HSE06 + SOC run on InP/In0.75Al0.25As0.5625P0.4375 interface (substrate: InP(110)) finished: CBM of In0.75Al0.25As0.5625P0.4375 relative to InP = 0.080 eV, VBM of InP relative to In0.75Al0.25As0.5625P0.4375 = -0.161 eV, calculated bandgap of InP = 1.384 eV, calculated bandgap of In0.75Al0.25As0.5625P0.4375 = 1.303 eV